Computed values

compound, space group, method, result
tetragonal ScRuZn2, "I4/mmm, #139", optB88-vdW, unit-cell volume 123.0 Å³; number of formula units Z 2; volume per atom 15.38 Å³
monoclinic Rb2FeAl3, "C2/m, #12", DFT (r2SCAN), conventional cell volume (Z = 12) 2787 Å³; volume per atom 38.71 Å³
rhombohedral SrSn2As2, "R-3m, #166", DFT (r2SCAN), unit-cell volume (hexagonal axes) 420.6 Å³; number of atoms in the cell 15
cubic CoIn4, "Pm-3m, #221", SOGGA, cell volume V 117.2 Å³; number of formula units Z 1; volume per atom 23.44 Å³